formula; symmetry; functional; average vibrational frequency of the titanium atoms [1/cm]; average vibrational frequency of the palladium atoms [1/cm]; average vibrational frequency of the germanium atoms [1/cm]
TiPdGe; P6̄2m, No. 189; r²SCAN; 196; 133; 192